Calculated properties

We ran r2SCAN meta-GGA on GaPt$_{3}$Y$_{2}$Ge$_{4}$ (space group #115) and found that its mean interband ε2 from 800 to 2500 nm is 29. When Zn$_{2}$MgRb$_{2}$Se$_{4}$ (space group #12) is calculated with DFT-LDA, the electron effective mass is 0.17 electron masses.